Simulation summary

Crystal & Symmetry & Functional & Result \\
\hline
cubic LiAg$_{2}$Pb & Fm$\bar{3}$m, #225 & DFT-r2SCAN & unit cell volume (16 atoms) 312.8 Å³; volume per atom 19.55 Å³ \\
rhombohedral SnSbSe$_{2}$Cl & R3m, #160 & r²SCAN+rVV10 & unit cell volume (hexagonal axes, Z = 3) 417.6 Å³ \\
PbO & F-43m & optB88-vdW & conventional cell volume (Z = 4) 184.1 Å³ \\
BeMn3Se4 & Cm & DFT-r2SCAN & unit cell volume (16 atoms) 366.4 Å³ \\
tetragonal CaPdGa$_{2}$Ge & I4mm, #107 & r²SCAN-L & cell volume (10 atoms) 192.1 Å³ \\
tetragonal molybdenum disilicide & - & DFT-PBE & cell volume (Z = 2) 81.51 Å³ \\
orthorhombic GdSn$_{2}$ & Cmcm, #63 & MACE-MPA-0 (machine-learned potential) & cell volume V (12 atoms) 325.8 Å³ \\
rhombohedral Pb$_{3}$As$_{2}$ & R$\bar{3}$m, #166 & rev-vdW-DF2 & unit cell volume (hexagonal axes) 421.9 Å³; number of formula units Z 3 \\
trigonal Pd$_{3}$TeS$_{2}$Se$_{3}$ & P3m1, #156 & HSE06+D3(BJ) & unit cell volume 164.8 Å³; number of atoms in the cell 9; volume per atom 18.31 Å³ \\
V2O3(SO4)2 & C2/c & r²SCAN+rVV10 & volume of the unit cell (Z = 4) 717.0 Å³ \\
hexagonal Sc$_{2}$TlPAs$_{2}$ & P$\bar{6}$m2, #187 & SevenNet-l3i5 (machine-learned potential) & volume of the unit cell 161.1 Å³; number of atoms in the cell 6 \\
FeIr8 & I4/mmm & DFT-r2SCAN & unit cell volume 252.2 Å³; number of formula units Z 2; volume per atom 14.01 Å³ \\